Computed values

- YZr2H7 (space group I41md): r2SCAN volume of the conventional unit cell 371.2 Å³, number of formula units Z 4, volume per atom 9.280 Å³
- In3GaAlAs5 (space group Cm): MACE-MPA-0 (machine-learned potential) volume of the unit cell (20 atoms) 542.6 Å³
- SO3 (space group R-3c): CHGNet 0.3.0 (machine-learned potential) unit cell volume (hexagonal axes) 194.0 Å³, number of formula units Z 6
- MgZnSn2As4 (space group C2): r2SCAN unit cell volume 423.1 Å³, number of formula units Z 2
- CdHgSTe (space group Pmm2): MS0 unit-cell volume 120.3 Å³, number of formula units Z 1
- Ag2HgPbSe4 (space group Pmn21): r2SCAN unit-cell volume 463.9 Å³, number of atoms in the cell 16
- LiSnN (space group P63mc): vdW-DF-cx unit-cell volume (6 atoms) 92.82 Å³
- CaCuP2O7 (space group P21/c): r2SCAN+D4 volume of the conventional unit cell (44 atoms) 510.4 Å³
- Zn2B3O6 (space group I-43m): r2SCAN unit cell volume 392.5 Å³, number of atoms in the cell 44
- calcium carbonate (space group R3m): r2SCAN volume of the unit cell (hexagonal axes) 169.9 Å³, number of formula units Z 3, volume per atom 11.33 Å³
- Pb4Po3Te (space group Pm-3m): mBEEF unit cell volume (Z = 1) 283.5 Å³
- pyrochlore erbium pyrogermanate: HSE06 conventional cell volume 953.0 Å³, number of formula units Z 8, volume per atom 10.83 Å³
- cubic hafnium(IV) nitride (space group I-43d): PBEsol unit cell volume 291.5 Å³, number of formula units Z 4
- NaB3C (space group P4/mbm): r2SCAN unit cell volume 185.0 Å³, number of formula units Z 4
- Se2S (space group P1): r2SCAN+rVV10 volume of the unit cell 176.4 Å³, number of atoms in the cell 6
- m-hafnium oxide: PW91 volume of the unit cell 141.1 Å³, number of formula units Z 4, volume per atom 11.76 Å³
- In2ScAlO4 (space group P-3m1): PBE+U unit-cell volume (Z = 1) 107.9 Å³, volume per atom 13.49 Å³
- Rb2FeVO5 (space group P21): r2SCAN cell volume (Z = 2) 343.6 Å³
- Sr4InGa (space group P-1): r2SCAN cell volume V (12 atoms) 483.0 Å³
- CsLiCl2 (space group P4/nmm): PBE unit cell volume 236.1 Å³, number of formula units Z 2, volume per atom 29.51 Å³
- CsRbK2O2 (space group Pmn21): r2SCAN volume of the conventional unit cell 272.3 Å³, number of formula units Z 2
- tricopper silicide (space group Pm-3m): vdW-DF-cx volume of the unit cell (Z = 1) 46.26 Å³, volume per atom 11.57 Å³
- LiLa3In4 (space group I4mm): PBE volume of the conventional unit cell (Z = 2) 475.2 Å³, volume per atom 29.70 Å³
- HfZr3Se8 (space group P4/mmm): MACE-MPA-0 (machine-learned potential) volume of the unit cell (12 atoms) 284.7 Å³, volume per atom 23.72 Å³